Calculated properties

BaAg2SiSeS3 [No. 1] was studied in r²SCAN, where its strongest Raman line equals 338 cm-1, its strongest Raman line percent of area equals 28, its strongest Raman line efficiency equals 650 ×10⁻⁹ per cm per sr, its total Raman efficiency equals 2300 ×10⁻⁹ per cm per sr and its mean electronic permittivity equals 5.81. Within r²SCAN, ZrAgAu2 [No. 59] is found to have a plasma frequency of 4.46 eV, a rms Fermi velocity of 5.20 ×10⁵ m/s, a resistivity times mean free path of 13.8 ×10⁻¹⁶ Ω m², a lowest plasma frequency of 3.75 eV, a highest plasma frequency of 5.29 eV and a resistivity times mean free path along best axis of 9.78 ×10⁻¹⁶ Ω m². Rh4InSb3 [No. 6] was studied in r²SCAN, where its bulk modulus equals 140 GPa. Within r2SCAN+rVV10, amorphous Al39Hf37Mg24 oxide (remark: a learned potential made the glass) is found to have a density of 6.11 g/cm³. NaGdOSe [I-4m2] was studied in r²SCAN, where its hole mass (in the ab plane) equals 0.63 m_e. KCdN3O6 [No. 146] was studied in SevenNet-l3i5 (machine-learned potential), where its formation energy equals -0.67 eV/atom. Within r²SCAN, MoFe14Al [No. 65] is found to have a states at the Fermi level of 0.56 per eV per atom. Within r2SCAN+U, TlBi2NiO6 [No. 146] is found to have an energy above hull of 97 meV/atom, a density of 9.29 g/cm³ and a formation energy with spin-orbit coupling of -0.973 eV/atom. Within HSEsol, AgCu2Al3In [No. 38] is found to have a density of states within about 0.4 eV of the Fermi level of 0.302 states/eV per atom. Mg2Pt3Al2 [R-3m] was studied in r²SCAN, where its states at Fermi level with spin-orbit coupling equals 0.22 per eV per atom and its cohesive energy with spin-orbit coupling equals 4.69 eV/atom. Within HSE06+SOC, hole carriers in 2H-zinc monosulfide is found to have a highest power factor over relaxation time (300 K) of 9.8 ×10¹⁰ W/(m K² s), a highest power factor over relaxation time (600 K) of 32 ×10¹⁰ W/(m K² s) and a highest power factor over relaxation time (900 K) of 59 ×10¹⁰ W/(m K² s). CaLa2PdO6 [P21/c] (at 600 K) was studied in r²SCAN, where its cubic forces at classical thermal displacements percent of harmonic equals 21, its four phonon percent of heat carrying phonons scattering equals 17 and its tunnelling percent of conductivity equals 29. Pa3NpN7 [No. 63] was studied in r²SCAN, where its energy above hull equals 6 meV/atom, its cohesive energy equals 7.01 eV/atom, its density equals 11.04 g/cm³ and its formation energy with spin-orbit coupling equals -1.869 eV/atom. Within r²SCAN, NaGaCr4S8 [No. 216] is found to have an energy above hull of 25 meV/atom, a cohesive energy of 4.01 eV/atom and a density of 3.50 g/cm³. TiMoAl2 [P4/mmm] was studied in r²SCAN, where its absorption of a small sphere in water (400 to 700 nm) equals 15 μm²/μm³ and its absorption of a small sphere in water (700 to 1350 nm) equals 5.1 μm²/μm³. RbKV2O6 [No. 15] was studied in r²SCAN, where its electrons per atom (filled shells, O 2p) equals 4.8 and its band centre from the valence band top (filled shells, O 2p) equals -1.80 eV. AgNpTiS4 [No. 74] was studied in r²SCAN, where its formation energy equals -1.43 eV/atom. Within RPBE, a (100)-oriented surface of triplatinum tetroxide [No. 223] is found to have an adsorption energy of OH by RPBE of 0.90 eV, an adsorption energy of OOH by RPBE of 4.24 eV and an adsorption energy of OH less that of OOH by RPBE of -3.339 eV. A (110)-oriented surface of chalcopyrite ZnSiSb2 was studied in r²SCAN (remark: on (110), O nearest to Si, H to Sb), where its barrier to splitting gaseous H2O in r2SCAN equals 0.10 eV, its barrier to splitting adsorbed H2O in r2SCAN equals 0.78 eV and its transition-state energy for splitting H2O in r2SCAN equals 0.098 eV. Within HSE06+SOC, electron carriers in B3 aluminium antimonide is found to have a highest power factor over relaxation time (300 K) of 22 ×10¹⁰ W/(m K² s), a highest power factor over relaxation time (600 K) of 77 ×10¹⁰ W/(m K² s) and a highest power factor over relaxation time (900 K) of 150 ×10¹⁰ W/(m K² s). orthorhombic barium silicide was studied in r2SCAN+SOC (remark: The undoped crystal's own electrons and holes change the coefficient by 10 μV/K or more up to 10¹⁸ per cm³ at 900 K, and the second set's often at heavier doping and lower temperature too. Those values hang on the gap, and on giving electrons and holes the same relaxation time. r2SCAN usually makes a gap too narrow. HSE06 gives these bands a gap of 1.28 eV), where its undoped Seebeck coefficient with scattering by density of states (600 K) equals 208 μV/K and its undoped Seebeck coefficient with scattering by density of states (900 K) equals 105 μV/K. barium fluorozirconate [No. 148] was studied in r²SCAN, where its mean Bader charge (Ba) equals 1.78 e, its mean Bader charge (Zr) equals 2.87 e and its mean Bader charge (F) equals -0.78 e. Within r²SCAN, MnFeNiAl [F-43m] is found to have an electrons per atom (filled shells, Mn 3d) of 5.7, a band centre from the Fermi level (filled shells, Mn 3d) of -2.53 eV, an electrons per atom (filled shells, Fe 3d) of 7.0, a band centre from the Fermi level (filled shells, Fe 3d) of -1.73 eV, an electrons per atom (filled shells, Ni 3d) of 8.8 and a band centre from the Fermi level (filled shells, Ni 3d) of -2.37 eV. Within r²SCAN, Na2TbMoO4(PO4) [No. 73] is found to have a field gradient Vzz (Na) of -1.57 ×10²¹ V/m², a field gradient's asymmetry (Na) of 0.51, a quadrupole coupling size (Na) of 3.95 MHz, a highest NQR line (Na) of 2.06 MHz, a field gradient Vzz (Mo) of -5.24 ×10²¹ V/m² and a field gradient's asymmetry (Mo) of 0.57.